{"formula": "β-trisilicon tetranitride", "case": "missing N atom adjacent to a H interstitial (v_N–H_i)", "xc": "HSE06 hybrid DFT", "metastable ε(+2/+1) − Ev [eV]": 2.27, "metastable Ec − ε(+2/+1) [eV]": 3.50, "metastable ε(−1/−2) − Ev [eV]": 3.55, "metastable Ec − ε(−1/−2) [eV]": 2.23}
{"formula": "SrBa2As4", "sg": "Fdd2, no. 43", "case": "(101) slab, outermost layer As, subsurface As and 2 Ba, from the bulk band edges", "xc": "HSE06 hybrid DFT", "valence band maximum below the vacuum level [eV]": 3.55}